r2SCAN+U gives Ca2Fe(BO3)2 (C2/m) an electric field gradient V_zz at Ca of -0.75 ×10²¹ V/m², a quadrupole asymmetry parameter for calcium of 0.39, an absolute value of the nuclear quadrupole coupling constant of calcium of 0.736 MHz, a highest-frequency Ca NQR line of 0.155 MHz, an electric field gradient V_zz at Fe of 19.1 ×10²¹ V/m² and a quadrupole asymmetry parameter for iron of 0.58. r²SCAN gives an α-Gd2Si2O7(01-1) slab (outermost layer O, subsurface O and GdO, from the bulk band edges) a surface IP of 6.57 eV. r2SCAN + SOC predicts that Ni4AuIn (F-43m, No. 216) has a μ₀M_spin of 0.27 T. HSE gives Bi on Ge's site next to C on Ge's site in diamond-cubic Ge (Fd-3m) a defect magnetic moment μ in the q = +1 state of 0 Bohr magnetons, a defect magnetic moment μ in the q = 0 state of 1 Bohr magnetons and a defect magnetic moment μ in the q = -1 state of 0 Bohr magnetons. r²SCAN gives Ti2FeNiBi2 (I-42d, No. 122) a ΔE_hull of 46 meV atom⁻¹, a cohesion energy of 4.08 eV per atom, a calculated density of 9.43 g/cc and a ΔE_f with SOC of -0.161 eV per atom. r²SCAN gives FeNi12Sb3 (P4/mmm, No. 123) an average partial charge on iron by Bader partitioning of 0.54 e, an average partial charge on nickel by Bader partitioning of -0.12 e and an average partial charge on antimony by Bader partitioning of 0.31 e. r²SCAN predicts that a neutral Mo vacancy in Zn3MoN4 (Pmn21) (Mo-rich) has a net moment change of 0.0 Bohr magnetons. r²SCAN predicts that SrAg3Au2 (P6/mmm, No. 191) has a colour parameter L* of 89, an a* value of -5, a color parameter b* of 9 and a CIELAB chroma of 10.